{"compound": "RbKMn2Br6", "space_group": "C2/c", "method": "r2SCAN+U+rVV10", "largest on-site spin moment (sphere-integrated) [μB]": 4.40, "total energy of the lowest non-AM ordering minus that of the lowest AM ordering [meV per magnetic atom]": -0.2}
{"compound": "Cl8KScSn2", "space_group": "P-1, triclinic", "method": "r2SCAN+rVV10", "average Bader volume per K atom [Å^3]": 21.5, "average Bader volume per Sc atom [Å^3]": 9.6, "average Bader volume per Sn atom [Å^3]": 23.7, "average Bader volume per Cl atom [Å^3]": 30.5}
{"compound": "GdPt2Sn", "space_group": "P63/mmc, hexagonal", "method": "r²SCAN", "main component V_zz of the EFG tensor at Gd [×10²¹ V/m²]": -7.84, "(V_xx − V_yy)/V_zz at the Gd site": 0.00, "Gd NQCC (absolute value) [MHz]": 241, "highest-frequency Gd NQR line [MHz]": 120, "main component V_zz of the EFG tensor at Sn [×10²¹ V/m²]": 17.6, "(V_xx − V_yy)/V_zz at the Sn site": 0.00}
{"compound": "FeCo4Zn", "space_group": "Cmmm", "method": "r²SCAN", "bare intraband plasma frequency ħω_p [eV]": 6.68, "minimum principal-axis bare plasma energy ħω_p,min [eV]": 6.56, "lowest plasmon excitation energy [eV]": 15.39, "plasmonic quality factor −ε_1/ε_2 at 633 nm": 0.31, "solar absorptance at zero transmittance [%]": 33, "visible transmittance T_vis at a film thickness of 10 nm [%]": 23}